Simulation summary

MgBeZn2Se4 (P3m1)
functional: PBEsol+U
cell volume: 173.6 Å³
number of atoms in the cell: 8

Ag$_{2}$GeTe$_{3}$ (Cm)
functional: HSE12+SOC
cell volume: 378.2 Å³
number of atoms in the cell: 12